DFT results

laitakarite (Bi4Se3) (space group R-3m), holes | HSE06+SOC | highest power factor over relaxation time (600 K) 8.0 ×10¹⁰ W/(m K² s) | highest power factor over relaxation time (900 K) 7.3 ×10¹⁰ W/(m K² s)
Ta2C (space group Pnnm) | DFT (r2SCAN) | resistivity at 300 K (a) 21 μΩ cm | resistivity at 300 K (b) 20 μΩ cm | resistivity at 300 K (c) 22 μΩ cm [expt.: Ta2C (hexagonal): resistivity = 80 μΩ cm]
ScRh2PdB (space group P4/mmm, no. 123) | DFT (r2SCAN) | electrons per atom (filled shells, B 2p) 2.4 | band centre from the Fermi level (filled shells, B 2p) -4.96 eV
CaPdAgGe2(0 0 1) surface (space group I-4m2, no. 119), terminated by half a layer of Ge, with PdAg beneath | DFT (r2SCAN) | work function 4.42 eV
La2EuSi2 (space group P4/mbm, no. 127) | DFT (r2SCAN) | interband ε2 (0.5 eV) 30 | interband ε2 (0.75 eV) 23 | interband ε2 (1 eV) 24 | interband ε2 (1.25 eV) 21 | interband ε2 (1.5 eV) 20 | interband ε2 (2 eV) 18
Y6BiSb2Te3 (space group C2/m) | r2SCAN+rVV10 (remark: metallic, and in good metals electrons carry most of the heat) | bulk over shear modulus 1.72 | longitudinal sound speed 4.24 km/s | transverse sound speed 2.43 km/s | mean sound speed 2.70 km/s | Debye temperature 260 K | minimum lattice thermal conductivity 0.53 W/(m K)
rhombohedral RbPrSe2(0001) on top of rhombohedral Sb2Te3(0001) | r2SCAN+rVV10 | work of separation 0.268 J/m² | shortest distance across 3.83 Å | interface dipole -2.24 eV
La2Pt3CuZn4 (space group P-4m2, no. 115) | DFT (r2SCAN) | colour CIELAB (L*) 78 | colour CIELAB (a*) 7 | colour CIELAB (b*) 8 | colour CIELAB (C*) 11